Simulation summary

Q: What does PET-OMAD-S (machine-learned potential) give for Ta2VTiSi4 (space group Pmm2)?
A: The volume of the conventional unit cell (Z = 1) is 117.0 Å³ and the volume per atom is 14.63 Å³.

Q: What does r²SCAN give for CuIn6Bi (space group P4/mmm)?
A: The volume of the conventional unit cell is 199.7 Å³, the number of formula units Z is 1 and the volume per atom is 24.96 Å³.

Task: estimate the MACE-MPA-0 (machine-learned potential) result for Pb3Ti2SnO9 (space group P4/mmm).
Answer: volume of the conventional unit cell 195.5 Å³ and number of atoms in the cell 15

Task: estimate the MACE-MPA-0 (machine-learned potential) result for Ta2VNbC2 (space group P3m1).
Answer: volume of the conventional unit cell (Z = 1) 79.62 Å³

Q: What does GGA-PBE give for SrFI (space group P4/nmm)?
A: The volume of the conventional unit cell is 179.9 Å³ and the number of formula units Z is 2.

Task: estimate the r2SCAN+rVV10 result for VSb2 (space group I4/mcm).
Answer: volume of the conventional unit cell (12 atoms) 237.7 Å³

Task: estimate the GGA-PBE result for WNi4 (space group I4/m).
Answer: volume of the conventional unit cell (10 atoms) 117.0 Å³

Task: estimate the GGA-PBE result for ordered Mg0.5Zn0.5Se (space group R-3m).
Answer: volume of the conventional unit cell (hexagonal axes, 12 atoms) 245.9 Å³

Task: estimate the r2SCAN+rVV10 result for ordered BiGa0.5Al0.5O3 (space group R3).
Answer: volume of the conventional unit cell (hexagonal axes) 344.4 Å³, number of atoms in the cell 30 and volume per atom 11.48 Å³

Q: What does GGA-PBEsol give for Nb3Mo3AgAl (space group Pmm2)?
A: The volume of the conventional unit cell is 129.3 Å³ and the number of formula units Z is 1.

Task: estimate the HSE result for CuAlSe2 (space group P63/mmc).
Answer: volume of the conventional unit cell 175.7 Å³ and number of formula units Z 2

Task: estimate the PET-OMAD-S (machine-learned potential) result for BaSr4 (space group R-3m).
Answer: volume of the conventional unit cell (hexagonal axes) 797.7 Å³ and number of formula units Z 3

Task: estimate the r²SCAN result for BiTaO4 (space group P2/c).
Answer: volume of the conventional unit cell (12 atoms) 159.8 Å³

Task: estimate the rev-vdW-DF2 result for HfSnSe2Te2 (space group C2/m).
Answer: volume of the conventional unit cell 360.9 Å³ and number of atoms in the cell 12

Q: What does r²SCAN give for Nd2TiVO6 (space group I4/m)?
A: The volume of the conventional unit cell (Z = 2) is 237.0 Å³ and the volume per atom is 11.85 Å³.

Task: estimate the r²SCAN result for mullite-type Bi2Fe4O9.
Answer: volume of the conventional unit cell 406.8 Å³ and number of atoms in the cell 30

Q: What does r2SCAN0 give for spinel CoCr2O4 (space group Fd-3m)?
A: The volume of the conventional unit cell is 572.9 Å³ and the number of atoms in the cell is 56.

Task: estimate the optB88-vdW result for KSe (space group P-62m).
Answer: volume of the conventional unit cell 413.4 Å³ and number of atoms in the cell 12

Q: What does r2SCAN+rVV10 give for Ba2NbO2F3 (space group I-4m2)?
A: The volume of the conventional unit cell is 252.3 Å³ and the number of formula units Z is 2.

Q: What does r²SCAN give for InAg2Sb (space group P21/m)?
A: The volume of the conventional unit cell (8 atoms) is 176.7 Å³ and the volume per atom is 22.08 Å³.

Q: What does r²SCAN give for V2O5 (space group Pnma)?
A: The volume of the conventional unit cell is 360.1 Å³ and the number of atoms in the cell is 28.

Task: estimate the r²SCAN result for spinel CdGa2O4 (space group Fd-3m).
Answer: volume of the conventional unit cell (Z = 8) 639.0 Å³

Task: estimate the PET-OMAD-S+D3(BJ) (machine-learned potential) result for ordered Sc0.5Al0.5N (space group R-3m).
Answer: volume of the conventional unit cell (hexagonal axes, 12 atoms) 114.0 Å³ and volume per atom 9.501 Å³

Task: estimate the SevenNet-l3i5 (machine-learned potential) result for Ga4GeO4 (space group Cmc21).
Answer: volume of the conventional unit cell 645.6 Å³, number of formula units Z 4 and volume per atom 17.93 Å³

Task: estimate the GGA-PBEsol result for ThAsSe (space group P4/nmm).
Answer: volume of the conventional unit cell (Z = 2) 140.3 Å³

Q: What does SevenNet-l3i5 (machine-learned potential) give for Mg2CdO3 (space group Immm)?
A: The volume of the conventional unit cell is 133.1 Å³ and the number of formula units Z is 2.

Q: What does GGA-PBEsol give for MgAg2SiS2TeSe (space group Cc)?
A: The volume of the conventional unit cell is 782.0 Å³ and the number of atoms in the cell is 32.

Task: estimate the B3LYP result for HgInPSe (space group R3m).
Answer: volume of the conventional unit cell (hexagonal axes, 12 atoms) 345.2 Å³

Task: estimate the r²SCAN result for Li3Fe13Co4 (space group I4/mcm).
Answer: volume of the conventional unit cell (Z = 4) 1032 Å³ and volume per atom 12.90 Å³

Q: What does SevenNet-l3i5 (machine-learned potential) give for Ta3Cr2Rh (space group P4/mmm)?
A: The volume of the conventional unit cell is 91.87 Å³ and the number of atoms in the cell is 6.

Task: estimate the r2SCAN+D3(BJ) result for Hf2SnSe5Te (space group Cm).
Answer: volume of the conventional unit cell 487.6 Å³ and number of atoms in the cell 18

Task: estimate the GGA-PBEsol result for IrNiCu4Ga4 (space group P4mm).
Answer: volume of the conventional unit cell (Z = 1) 128.2 Å³